Computed values

Within r2SCAN, CrAs2 [C2/m] is found to have a dNN(As–As) of 2.43 Å and a minimum Cr–As interatomic distance of 2.51 Å.